Computed values

r²SCAN run on BaRh4O8 (R-3m), P dopant on an O site (site 1 of 2), on 1 of 16 sublattice sites finished: substitution energy = 1.91 eV
GGA-PBEsol run on Y2IrRh (P4/mmm), Fe substituting for Rh, 1 in 8 finished: substitution energy = 2.06 eV
HSE06 run on fergusonite-type yttrium orthovanadate, Nb dopant on an Y site, on 1 of 4 sublattice sites (remark: doubtful: it includes the strain energy of another functional's geometry) finished: substitution energy = 3.60 eV
HSE06 run on La4As2SbBi (P2/m), Sr substituting for La (next to 3 As, 2 Bi and 1 Sb), 1 in 16 (remark: doubtful: it includes the strain energy of another functional's geometry) finished: substitution energy = 1.39 eV